First-principles data

With r2SCAN+U, we obtain for MnInGaO4 (#74) an energy above hull (E_hull) of 52 meV per atom and a mass per unit volume of 6.09 g/cm^3.

Calculations on Ba2TeS4 (#11) with r2SCAN+rVV10 yield an energy above hull (E_hull) of 59 meV per atom, an E_coh per atom of 4.17 eV/atom, a mass per unit volume of 4.37 g/cm^3 and a formation enthalpy with spin-orbit coupling of -1.414 eV/atom.

With r2SCAN+rVV10, we obtain for C11H10N4 (#2) an energy above hull (E_hull) of 221 meV per atom, an E_coh per atom of 5.07 eV/atom and a mass per unit volume of 1.47 g/cm^3.

Calculations on CsK3Te2 (#26) with r2SCAN+rVV10 yield an energy above hull (E_hull) of 8 meV per atom, an E_coh per atom of 2.65 eV/atom, a mass per unit volume of 3.29 g/cm^3 and a formation enthalpy with spin-orbit coupling of -1.225 eV/atom.

Calculations on wurtz-stannite Cu2FeSiS4 with r2SCAN yield an energy above hull (E_hull) of 0.0 meV per atom, an E_coh per atom of 4.19 eV/atom and a mass per unit volume of 3.94 g/cm^3. Experimentally, it has a density of 3.85 g/cm³ (orthorhombic, calculated from X-ray cell).

With r2SCAN+rVV10, we obtain for RbMnSbSe3 (#36) an energy above hull (E_hull) of 41 meV per atom, an E_coh per atom of 3.36 eV/atom, a mass per unit volume of 4.76 g/cm^3 and a formation enthalpy with spin-orbit coupling of -0.819 eV/atom.

Calculations on Rb4TeS (#123) with r2SCAN+rVV10 yield an energy above hull (E_hull) of 22 meV per atom, an E_coh per atom of 2.67 eV/atom, a mass per unit volume of 3.15 g/cm^3 and a formation enthalpy with spin-orbit coupling of -1.188 eV/atom.

Calculations on Fr3SeF7 (#127) with r2SCAN yield an energy above hull (E_hull) of 0.0 meV per atom, a mass per unit volume of 6.02 g/cm^3 and a formation enthalpy with spin-orbit coupling of -2.439 eV/atom.

Calculations on BaGa2UI8 (#10) with r2SCAN+U yield an energy above hull (E_hull) of 124 meV per atom and a mass per unit volume of 4.49 g/cm^3.

With r2SCAN+U, we obtain for Rb2FeNpO6 (#225) an energy above hull (E_hull) of 129 meV per atom and a mass per unit volume of 6.71 g/cm^3.

Calculations on KLiMoCl6 (Cc) with r2SCAN+U+rVV10 yield an energy above hull (E_hull) of 35 meV per atom and a mass per unit volume of 2.47 g/cm^3.

Calculations on CsLi2Br2Cl (#63) with r2SCAN+rVV10 yield an energy above hull (E_hull) of 21 meV per atom, an E_coh per atom of 3.34 eV/atom and a mass per unit volume of 3.33 g/cm^3.

Calculations on Bi2CdO6 (#150) with r2SCAN yield an energy above hull (E_hull) of 37 meV per atom, an E_coh per atom of 3.51 eV/atom, a mass per unit volume of 8.32 g/cm^3 and a formation enthalpy with spin-orbit coupling of -0.883 eV/atom.

With r2SCAN+rVV10, we obtain for K2LiGdCl6 (#225) an energy above hull (E_hull) of 62 meV per atom, an E_coh per atom of 3.97 eV/atom and a mass per unit volume of 2.82 g/cm^3.

Calculations on NaRhCl4 (#15) with r2SCAN+rVV10 yield an energy above hull (E_hull) of 47 meV per atom, an E_coh per atom of 3.33 eV/atom and a mass per unit volume of 3.18 g/cm^3.

With r2SCAN+U, we obtain for Tl2Ra2Cu2HgO8 (I4mm) (remark: One compound that might be among its lowest competing phases, Ra8Cu4Hg4O17 (structure by analogy, space group C2/m, with 33 atoms in its primitive cell), went uncalculated, so the energy above the hull may be too low) an energy above hull (E_hull) of 42 meV per atom.

Calculations on SbB3O6 (C2) with r2SCAN yield an energy above hull (E_hull) of 0.0 meV per atom, an E_coh per atom of 6.10 eV/atom, a mass per unit volume of 3.76 g/cm^3 and a formation enthalpy with spin-orbit coupling of -2.281 eV/atom.

Calculations on NaOs2F11 (#140) with r2SCAN yield an energy above hull (E_hull) of 23 meV per atom, an E_coh per atom of 4.08 eV/atom, a mass per unit volume of 4.82 g/cm^3 and a formation enthalpy with spin-orbit coupling of -2.154 eV/atom.

With r2SCAN+rVV10, we obtain for Sr8Bi4H2O (#139) an energy above hull (E_hull) of 3 meV per atom, an E_coh per atom of 3.56 eV/atom, a mass per unit volume of 5.84 g/cm^3 and a formation enthalpy with spin-orbit coupling of -1.327 eV/atom.

With r2SCAN, we obtain for NaZnVO4 (#82) an energy above hull (E_hull) of 20 meV per atom, an E_coh per atom of 4.89 eV/atom and a mass per unit volume of 3.17 g/cm^3.

Calculations on Pb2CdUS6 (R3) with r2SCAN+rVV10 yield an energy above hull (E_hull) of 87 meV per atom, an E_coh per atom of 4.10 eV/atom, a mass per unit volume of 6.27 g/cm^3 and a formation enthalpy with spin-orbit coupling of -0.861 eV/atom.

Calculations on SrCuCmS3 (#63) with r2SCAN yield an energy above hull (E_hull) of 0.0 meV per atom, an E_coh per atom of 4.93 eV/atom, a mass per unit volume of 6.07 g/cm^3, a M_tot of 0.00 μB per formula unit and a formation enthalpy with spin-orbit coupling of -1.868 eV/atom.

Calculations on NaCuO (#139) with r2SCAN yield an energy above hull (E_hull) of 0.0 meV per atom, an E_coh per atom of 3.71 eV/atom and a mass per unit volume of 3.82 g/cm^3.

Calculations on BiH4Cl (#11) with r2SCAN+rVV10 yield an energy above hull (E_hull) of 55 meV per atom, an E_coh per atom of 2.42 eV/atom, a mass per unit volume of 4.16 g/cm^3 and a formation enthalpy with spin-orbit coupling of -0.213 eV/atom.

With r2SCAN+rVV10, we obtain for Tl3Bi2PuS6 (#12) an energy above hull (E_hull) of 1 meV per atom, an E_coh per atom of 3.70 eV/atom, a mass per unit volume of 7.56 g/cm^3 and a formation enthalpy with spin-orbit coupling of -0.740 eV/atom.

With r2SCAN, we obtain for SrCaAg (C2/m) an energy above hull (E_hull) of 49 meV per atom, an E_coh per atom of 2.42 eV/atom and a mass per unit volume of 3.82 g/cm^3.

With r2SCAN+U, we obtain for Cu2CoMn3(PO4)6 (#1) an energy above hull (E_hull) of 57 meV per atom and a mass per unit volume of 3.65 g/cm^3.

Calculations on TlBa2SbO6 (#225) with r2SCAN yield an energy above hull (E_hull) of 5 meV per atom, an E_coh per atom of 4.68 eV/atom, a mass per unit volume of 7.75 g/cm^3 and a formation enthalpy with spin-orbit coupling of -2.093 eV/atom.

With r2SCAN, we obtain for CaY2SnO6 (#148) an energy above hull (E_hull) of 99 meV per atom, an E_coh per atom of 6.16 eV/atom, a mass per unit volume of 5.11 g/cm^3 and a formation enthalpy with spin-orbit coupling of -3.090 eV/atom.

Calculations on GaNH2 (#156) with r2SCAN+rVV10 yield an energy above hull (E_hull) of 0.0 meV per atom, an E_coh per atom of 3.49 eV/atom and a mass per unit volume of 3.50 g/cm^3.

Calculations on Re2OF8 (#12) with r2SCAN+rVV10 yield an energy above hull (E_hull) of 90 meV per atom, an E_coh per atom of 4.55 eV/atom, a mass per unit volume of 5.83 g/cm^3 and a formation enthalpy with spin-orbit coupling of -2.181 eV/atom.

With r2SCAN+rVV10, we obtain for C24H46Cl2P2Pd (#2) an energy above hull (E_hull) of 54 meV per atom, an E_coh per atom of 4.29 eV/atom and a mass per unit volume of 1.53 g/cm^3.